r2SCAN+rVV10 predicts that B0.52Si0.22Al0.16Zn0.1O1.56 glass (remark: a learned potential made the glass) has a phonon heat capacity C_v(100 K) in the harmonic approximation of 0.291 kJ/(kg K), a phonon heat capacity C_v(150 K) in the harmonic approximation of 0.437 kJ/(kg K), a phonon heat capacity C_v(200 K) in the harmonic approximation of 0.563 kJ/(kg K), a phonon heat capacity C_v(250 K) in the harmonic approximation of 0.671 kJ/(kg K), a phonon heat capacity C_v(300 K) in the harmonic approximation of 0.764 kJ/(kg K) and a phonon heat capacity C_v(400 K) in the harmonic approximation of 0.909 kJ/(kg K).
DFT-r2SCAN gives a neutral Sn vacancy in Ba4PbSn3O12 (Im-3m) (40-atom cell) a mean outward relaxation of the nearest neighbours around the defect of 0.120 Å and a largest displacement magnitude among host-lattice atoms of 0.149 Å.
r2SCAN+rVV10 predicts that Tl3Sc2PuTe6 (C2/m) has a formation energy of -1.06 eV per atom.
r2SCAN + spin-orbit coupling gives CrCl3 (C2/m) a Cr orbital magnetic moment (spin quantization axis along b) of -0.017 μ_B.
DFT (LDA) gives Ti(V) in Nb2VAu2 (I4/mmm) (1 in 5) (remark: doubtful: it includes the strain energy of another functional's geometry) a substitution energy E_sub of -0.16 eV.
DFT-PBEsol predicts that the (10-10) surface of ScAgSn (P63mc) (3.9 Å film) has a D(E) averaged from about 0.2 eV below to about 0.2 eV above E_F of 1.300 states/eV per atom.
r2SCAN and r2SCAN+rVV10 predicts that ordered Cd0.75Zn0.25Te (P-43m) has a highest linear electro-optical (Pockels) coefficient of 5.88 pm/V, a maximum electro-optic figure of merit n³r of 123 pm/V, a max. EO figure of merit n³r/ε_r (ε_r parallel to the field) of 11.7 pm/V and a n of 2.755.
DFT-HSE06 predicts that GdNiSi (I41md) has a D(E) averaged from about 0.2 eV below to about 0.2 eV above E_F of 0.517 states/eV per atom, an electron spin polarization in an energy window around E_F of 11.34 % and a max. atomic spin moment m_s of 7.079 μ_B.
DFT-r2SCAN predicts that the Zr2V3Ru(10-11) surface (P63/mmc) (top layer half a plane of Ru, then ZrV) has a surface energy σ of 2.51 J/m².
DFT-r2SCAN gives glassy B15Co56Fe12Zr17 (remark: a learned potential made the glass; this method failed its lab check) a κ_ph at 300 K of 0.75 W m⁻¹ K⁻¹.
DFT-r2SCAN predicts that ZnAlPS (R3m) has a Zn root mean square displacement (1D RMSD) at 0 K of 0.047 Å, an Al root mean square displacement (1D RMSD) at 0 K of 0.051 Å, a P root mean square displacement (1D RMSD) at 0 K of 0.048 Å and a S root mean square displacement (1D RMSD) at 0 K of 0.049 Å.
r2SCAN, with faces that a learned potential relaxed and DFT didn't gives ErCu2Al3 (P6/mmm) a 5 nm particle formation energy from slabs optimized with a machine learning potential rather than DFT of -0.273 eV per atom.
DFT-r2SCAN predicts that MgMo2N3 (P63/mmc) has a K_0 of 291 GPa.
DFT-r2SCAN predicts that Ag2Zn3Al7 (P2/m) has a hyperbolic spectral bandwidth Δ(ħω) of 0.00 eV and an absorptive part ε_2 of the interband dielectric function averaged from 800 to 2500 nm of 87.
r2SCAN with HSE06 band edges predicts that Mn(Mg) in ordered Mg0.5Hg0.25Zn0.25S (I-42m) has a ZPL position for electron capture by a center of charge +1 of 2.26 eV, a lattice relaxation energy for electron capture by the +1 charge state of 0.40 eV, an avg. phonon energy (e⁻ capture at q = +1) of 32 meV and a PL band maximum ħω_max for radiative capture of a CBM electron in charge state +1 of 1.86 eV.
DFT-r2SCAN predicts that hollandite-type KRu4O8 has a modulus of elasticity in shear of 53 GPa.
HSEsol gives Zr8Ir5Ag3Sn6Sb2 (I-43m) a net spin moment of 0.00 μ_B/atom.
r2SCAN + spin-orbit coupling gives Co4Ga (I4/m) a spin magnetization of 1.37 T.
DFT-r2SCAN predicts that wurtz-stannite Li2CdGeO4 has a Li a-axis RMS displacement at 298 K of 0.108 Å, an rms displacement of Li along the b axis at 298 K of 0.105 Å, an rms vibrational amplitude of lithium in the c direction at 298 K of 0.108 Å, a Cd a-axis RMS displacement at 298 K of 0.084 Å, an rms displacement of Cd along the b axis at 298 K of 0.110 Å and an rms vibrational amplitude of cadmium in the c direction at 298 K of 0.104 Å.
r2SCAN+rVV10 predicts that Cu3SF (R32) has an atomic volume of 14.2 A^3/atom.
MACE-MPA-0 (machine-learned potential) predicts that LuScV2O8 (I-4m2) has an atomic volume of 12.8 A^3/atom.
DFT-HSE06 gives LaMgON (Pca21) a calculated lowest direct bandgap of 2.56 eV and a calculated E_g (with SOC) of 2.51 eV.
Measurements on SrZrO3 (Pnma) find a formation enthalpy of -1767.3 kJ/mol (298 K). DFT-r2SCAN predicts that SrZrO3 (Imma) has a formation energy of -3.59 eV per atom.
r2SCAN with HSE06 band edges gives Ca(Tm) in LiCaTmF6 (P42nm) (in the growth that favours it most) (remark: further charges may be stable) an E_form at the VBM (q = 0) of 0.48 eV and an E_form at the VBM (q = -1) of 3.45 eV.